ordered Ge0.25Si0.75O2 (space group P3_221) / r2SCAN meta-GGA / electron density-of-states effective mass 0.55 m_0 / m*_DOS,h 11.54 m_0 / minimum energy separation to the next conduction band for states near the CBM 1.33 eV / effective electron mass mn* in the direction of lowest mass 0.54 m_0 / m*e along the heaviest axis 0.57 m_0 / absolute CBM offset between spin channels 0.00 eV
Bi2Ge2Se5 (space group P-3m1) / r2SCAN+rVV10 / electron density-of-states effective mass 0.24 m_0 / m*_DOS,h 0.47 m_0 / minimum energy separation to the next conduction band for states near the CBM 0.53 eV / effective electron mass mn* in the direction of lowest mass 0.15 m_0 / m*e along the heaviest axis 0.95 m_0 / absolute CBM offset between spin channels 0.00 eV
Bi2WO6 (space group C2/m) / r2SCAN meta-GGA / electron density-of-states effective mass 2.97 m_0 / m*_DOS,h 5.53 m_0 / minimum energy separation to the next conduction band for states near the CBM 0.03 eV / effective electron mass mn* in the direction of lowest mass 1.27 m_0 / m*e along the heaviest axis 8.35 m_0 / absolute CBM offset between spin channels 0.00 eV
Rb5K2Ag8V5O20 (space group C2) / r2SCAN+rVV10 / electron density-of-states effective mass 1.97 m_0 / m*_DOS,h 2.46 m_0 / minimum energy separation to the next conduction band for states near the CBM 0.15 eV / effective electron mass mn* in the direction of lowest mass 0.98 m_0 / absolute CBM offset between spin channels 0.00 eV / CB to CB+1 separation ΔE at the CBM k-point 0.18 eV